compound & symmetry & theory & conventional cell volume (Z = 2) [Å³] \\
\hline
LaRh2Sn2 & I4/mmm & r2SCAN & 221.6 \\